DFT results

monoclinic Mg2AlSi (P21/m) was studied in DFT-r2SCAN, where its energy above the convex hull equals 143 meV/atom, its cohesive energy of the solid equals 2.93 eV/atom, its total density of states (TDOS) at EF equals 0.23 per eV per atom, its Sommerfeld parameter γ from the bare DOS at EF equals 2.20 mJ/(mol K²) and its D_calc equals 2.27 g/cm³.
Within r2SCAN+U, CuMnVO4 (Cmcm) is found to have a heat capacity Cv at 50 K of 30.1 J/(mol K), a heat capacity Cv at 100 K of 68.6 J/(mol K), a heat capacity Cv at 200 K of 114.1 J/(mol K), a heat capacity Cv at 298 K of 137.2 J/(mol K), a heat capacity Cv at 600 K of 162.4 J/(mol K) and a heat capacity Cv at 1000 K of 170.1 J/(mol K).
Within DFT-r2SCAN, Rh2Zn (Cm) is found to have an energy above the convex hull of 78 meV/atom, a cohesive energy of the solid of 4.33 eV/atom, a total density of states (TDOS) at EF of 0.86 per eV per atom, a Sommerfeld parameter γ from the bare DOS at EF of 6.06 mJ/(mol K²) and a D_calc of 11.01 g/cm³.
amorphous 36.4Al2O3-45SiO2-11.6P2O5-7Li2O (mol%) was studied in r2SCAN+rVV10 (remark: a learned potential made the glass), where its phonon entropy Sph (T = 300 K) equals 1.71 k_B per atom and its energy of zero-point motion equals 97.7 meV/atom.
orthorhombic W4Ru2CoCu (Amm2) was studied in PBEsol+DMFT, where its linear specific heat coefficient γ equals 13.648 mJ/(mol K²).
orthorhombic BiGa2RuO8 (Cmmm) was studied in DFT-r2SCAN, where its S_vib at 50 K equals 11 J/(mol K), its S_vib at 100 K equals 48 J/(mol K), its S_vib at 200 K equals 136 J/(mol K), its S_vib at 298 K equals 216 J/(mol K), its S_vib at 600 K equals 394 J/(mol K) and its S_vib at 1000 K equals 539 J/(mol K).
Within DFT-r2SCAN, tetragonal La14AlSn (P4/mmm) is found to have an energy above the convex hull of 28 meV/atom, a cohesive energy of the solid of 4.04 eV/atom, a total density of states (TDOS) at EF of 1.03 per eV per atom, a Sommerfeld parameter γ from the bare DOS at EF of 38.7 mJ/(mol K²), a D_calc of 6.28 g/cm³ and a formation energy with SOC of -0.175 eV/atom.
Within DFT-r2SCAN, orthorhombic V3SiC (Cmcm) is found to have an energy above the convex hull of 26 meV/atom, a cohesive energy of the solid of 5.89 eV/atom, a total density of states (TDOS) at EF of 0.58 per eV per atom, a Sommerfeld parameter γ from the bare DOS at EF of 6.85 mJ/(mol K²) and a D_calc of 5.59 g/cm³.